DFT results

Q: What does r2SCAN give for Ca3NiGe3 (C2/m)?
A: The ε_2^inter(3 eV) is 11 and the ε_2^inter(5 eV) is 6.5.

Task: estimate the r2SCAN result for SrMgAuSn2 (I-4m2).
Answer: ε_2^inter(0.5 eV) 10, ε_2^inter(0.75 eV) 12, ε_2^inter(1 eV) 13, ε_2^inter(1.25 eV) 18, ε_2^inter(1.5 eV) 21 and ε_2^inter(2 eV) 15

Task: estimate the r2SCAN result for La2Rh3PtSi4 (P-4m2).
Answer: ε_2^inter(3 eV) 11 and ε_2^inter(5 eV) 8.2

Task: estimate the r2SCAN result for TiMoS3 (P21/m).
Answer: ε_2^inter(3 eV) 9.4 and ε_2^inter(5 eV) 9.8